DFT results

Within MS2, Rh6SnPb [Cmmm, orthorhombic] (remark: doubtful: it includes the strain energy of another functional's geometry) is found to have an energy relative to the composition-weighted average of Rh3Sn and Rh3Pb in their I4/mmm forms of 1.378 meV/atom.